Simulation summary

With SevenNet-l3i5 (machine-learned potential), we obtain for HfZr2Ag [P4/mmm] a cell volume V of 86.66 Å³, a number of formula units Z of 1 and a volume per atom of 21.67 Å³. Calculations on Li2ScAlS4 [Imma] with DFT-r2SCAN yield a cell volume V (Z = 4) of 539.2 Å³.